Simulation summary

compound  space group  method  result
BiSb3S3Te3  #44  PBEsol  unit-cell volume (20 atoms) 536.1 Å³
Mg4S2SeTe  R3m  LDA+U  volume of the conventional unit cell (hexagonal axes) 604.2 Å³; number of formula units Z 3; volume per atom 25.17 Å³
Nb3TaGa2O12  #35  r2SCAN  unit-cell volume 401.4 Å³; number of formula units Z 2
Ge3SbO4F3  #146  r²SCAN+rVV10  volume of the unit cell (hexagonal axes) 517.8 Å³; number of formula units Z 3
WCaF6  #149  r²SCAN+SOC  volume of the conventional unit cell (Z = 1) 120.9 Å³
Al2ScYN4  #166  PBEsol  unit cell volume (hexagonal axes) 252.1 Å³; number of formula units Z 3; volume per atom 10.50 Å³
Ti2GeSiO8  #12  LAK  volume of the conventional unit cell 233.0 Å³; number of atoms in the cell 24
PrCOB  #8  LDA  cell volume V 439.6 Å³; number of atoms in the cell 36
barium diiodide  #164  PET-OMAD-S+D3(BJ) (machine-learned potential)  unit cell volume 137.4 Å³; number of atoms in the cell 3; volume per atom 45.79 Å³
TiHfBiKO6  #216  MACE-MPA-0+D3(BJ) (machine-learned potential)  volume of the conventional unit cell (Z = 4) 511.5 Å³
BeZnTe2  Pmc21  r2SCAN  unit cell volume 202.7 Å³; number of atoms in the cell 8; volume per atom 25.33 Å³
Ga4HgAs4S  #160  PBEsol  cell volume V (hexagonal axes) 693.3 Å³; number of atoms in the cell 30; volume per atom 23.11 Å³
CdMgTe2  P3m1  PBEsol  unit cell volume 135.1 Å³; number of formula units Z 1
Ga4CdAs4S  #160  r²SCAN+rVV10  cell volume (hexagonal axes) 688.2 Å³; number of atoms in the cell 30; volume per atom 22.94 Å³
Cr5Ge  #123  r2SCAN  unit cell volume (6 atoms) 78.78 Å³
disilver trioxide  #43  r2SCAN  unit-cell volume (Z = 8) 500.4 Å³; volume per atom 12.51 Å³
ordered HgTe0.5Se0.5  #115  Stillinger-Weber (force field)  volume of the unit cell (4 atoms) 123.3 Å³
RuMg2H6  #225  r2SCAN  conventional cell volume (36 atoms) 288.4 Å³
tungsten silicide  #225  PBE  cell volume V 204.5 Å³; number of formula units Z 4
PbAt2  R-3m  rVV10  cell volume V (hexagonal axes, Z = 3) 407.8 Å³
HgZn5S6  P3m1  Stillinger-Weber (force field)  unit cell volume 247.5 Å³; number of atoms in the cell 12; volume per atom 20.63 Å³
Ag2C  Fm-3m  r2SCAN  volume of the conventional unit cell 175.8 Å³; number of formula units Z 4
Pt4C  #221  PBE  cell volume 72.19 Å³; number of formula units Z 1; volume per atom 14.44 Å³
AlB3As2P2  #25  PBE+D3(BJ)  volume of the conventional unit cell (8 atoms) 143.2 Å³